First-principles data

Task: estimate the r2SCAN result for LaYMo$_{2}$C$_{3}$ [Cm].
Answer: plasma frequency 2.38 eV, rms Fermi velocity 2.68 ×10⁵ m/s, resistivity times mean free path 25.4 ×10⁻¹⁶ Ω m², lowest plasma frequency 2.11 eV, highest plasma frequency 2.54 eV and resistivity times mean free path along best axis 22.5 ×10⁻¹⁶ Ω m²

Q: What does r2SCAN give for NiRh$_{2}$Se$_{4}$ [C2/m]?
A: The shear modulus is 39.4 GPa, the Young's modulus is 101 GPa, the Poisson ratio is 0.29, the density is 7.48 g/cm³, the hydrostatic bulk modulus is 75.1 GPa and the universal anisotropy index is 0.93.